Simulation summary

## C<sub>28</sub>H<sub>36</sub>S<sub>2</sub> (space group P-1, triclinic)
r²SCAN+rVV10 results
effective mass of electrons: 3.30 m0